Computed values

cinnabar mercury(II) telluride
functional: r2SCAN+rVV10
unit cell volume (6 atoms): 185.0 Å³
volume per atom: 30.84 Å³

GaAlSb2 [P3m1, trigonal]
functional: DFT-LDA
unit cell volume: 113.1 Å³
number of formula units Z: 1

CsRbK2BeAs2 [R3m, rhombohedral]
functional: hybrid DFT (HSE06)
conventional cell volume (hexagonal axes): 804.5 Å³
number of atoms in the cell: 21
volume per atom: 38.31 Å³

MgHf4N5 [I4/m, tetragonal]
functional: DFT (PBEsol)
unit-cell volume: 222.2 Å³
number of formula units Z: 2

WMoS4 [P-3m1]
functional: optB86b-vdW
unit cell volume: 215.1 Å³
number of formula units Z: 2
volume per atom: 17.93 Å³

Hf2MoNi [P4/mmm, tetragonal]
functional: DFT (r2SCAN)
cell volume V (Z = 1): 68.06 Å³

Co2AuSe4 [Fd-3m]
functional: r2SCAN+rVV10
unit-cell volume (56 atoms): 1044 Å³

Zr16Al4C13S7 [P3m1, trigonal]
functional: DFT (r2SCAN)
unit cell volume (Z = 1): 592.8 Å³

sodium iron arsenide [P4/nmm, tetragonal]
functional: PET-MAD-S 1.6 (machine-learned potential)
cell volume V: 103.7 Å³
number of formula units Z: 2

CaMg3 [P6_3/mmc, hexagonal]
functional: PET-OMAD-S (machine-learned potential)
unit cell volume (Z = 2): 208.1 Å³

In6AlAs7 [I-4m2, tetragonal]
functional: DFT (PBEsol)
volume of the unit cell (28 atoms): 765.9 Å³

LiNbO3-type zinc metatitanate [R3c, rhombohedral]
functional: PET-OMAD-S+D3(BJ) (machine-learned potential)
unit cell volume (hexagonal axes): 300.0 Å³
number of formula units Z: 6

bcc elemental tantalum
functional: LAK
cell volume V: 38.03 Å³
number of atoms in the cell: 2
volume per atom: 19.01 Å³

Sr3HfZr2O9 [P4/mmm, tetragonal]
functional: DFT (PBE)
unit cell volume: 216.4 Å³
number of formula units Z: 1

LuNi4Sn [F-43m, cubic]
functional: DFT (r2SCAN)
volume of the conventional unit cell (24 atoms): 332.4 Å³
volume per atom: 13.85 Å³

ordered TiSi0.5Ge0.5 [Pmmm, orthorhombic]
functional: DFT (PBEsol)
unit-cell volume: 59.51 Å³
number of atoms in the cell: 4